1. TiRhCoCu [F-43m]: MACE-MPA-0 (machine-learned potential) volume of the unit cell 209.5 Å³, number of atoms in the cell 16
2. Al2TeSe [R3m]: LDA volume of the unit cell (hexagonal axes, 24 atoms) 645.7 Å³
3. Ti6C2N [P42/mnm, tetragonal]: PBEsol volume of the unit cell (Z = 2) 226.2 Å³
4. CaLaSi4 [I-4m2]: r2SCAN volume of the unit cell 256.2 Å³, number of formula units Z 2, volume per atom 21.35 Å³
5. Hf4ZrS9Te [P3m1, trigonal]: rVV10 volume of the unit cell 353.3 Å³, number of formula units Z 1
6. FrOsF6 [R-3m, rhombohedral]: MS-B86bl volume of the unit cell (hexagonal axes) 552.9 Å³, number of atoms in the cell 24
7. chalcopyrite MgSnP2: r2SCAN+rVV10 volume of the unit cell (Z = 4) 396.8 Å³
8. SrCuMn2F8 [Cmmm, orthorhombic]: MACE-MPA-0 (machine-learned potential) volume of the unit cell 360.8 Å³, number of atoms in the cell 24, volume per atom 15.03 Å³
9. EuIr2Ge2 [I4/mmm]: MACE-MPA-0 (machine-learned potential) volume of the unit cell (Z = 2) 189.0 Å³, volume per atom 18.90 Å³
10. lanthanum orthoniobate [I41/amd, tetragonal]: PBE volume of the unit cell 402.2 Å³, number of atoms in the cell 24
11. AlB3N4 [Imm2, orthorhombic]: GFN1-xTB (tight binding) (remark: doubtful: it relaxed to a cell whose proportions differ from the given one's by over 8%) volume of the unit cell (16 atoms) 184.8 Å³
12. KMgP [P4/nmm, tetragonal]: r2SCAN+rVV10 volume of the unit cell (6 atoms) 147.5 Å³, volume per atom 24.58 Å³
13. ScInAl2O6 [R3, rhombohedral]: LDA volume of the unit cell (hexagonal axes) 292.1 Å³, number of atoms in the cell 30
14. LiRbS [P42/mmc, tetragonal]: r2SCAN volume of the unit cell (6 atoms) 182.2 Å³
15. ScMnSi [Pnma]: r2SCAN volume of the unit cell 198.4 Å³, number of formula units Z 4, volume per atom 16.53 Å³
16. Hf4TaW3Si4 [I-42m, tetragonal]: r2SCAN volume of the unit cell 408.3 Å³, number of formula units Z 2, volume per atom 17.01 Å³
17. MgSn4N5 [Immm, orthorhombic]: HSE06 volume of the unit cell 262.8 Å³, number of formula units Z 2
18. WRe2S6 [P-6m2, hexagonal]: r2SCAN+D3(BJ) volume of the unit cell (9 atoms) 168.9 Å³
19. In6Se7 [P21/m, monoclinic]: PBEsol volume of the unit cell 658.5 Å³, number of atoms in the cell 26, volume per atom 25.33 Å³
20. HgZn2S2Se [Imm2, orthorhombic]: PET-OMat-S (machine-learned potential) volume of the unit cell (12 atoms) 280.9 Å³
21. RbYSTe [R3m, rhombohedral]: HSE06 volume of the unit cell (hexagonal axes, Z = 3) 383.7 Å³
22. Ag2ZnSiTe4 [I-42m, tetragonal]: r2SCAN volume of the unit cell (16 atoms) 479.4 Å³, volume per atom 29.96 Å³
23. A15 V3Al: PBEsol volume of the unit cell 107.3 Å³, number of atoms in the cell 8
24. BaSrCa2Rh [P4/mmm, tetragonal]: r2SCAN volume of the unit cell 196.1 Å³, number of atoms in the cell 5